First-principles data

Compound & Case & Theory & Remark & (0/-2) transition level above the valence band [eV] \\
\hline
monoclinic ZrO2 & defect pair of a Ca-on-Zr substitution and a Sr-on-Zr substitution (Ca_Zr–Sr_Zr) & PBE0 & the host may rearrange around Ca_Zr–Sr_Zr(0); the host may rearrange around Ca_Zr–Sr_Zr(-2) & 1.79 \\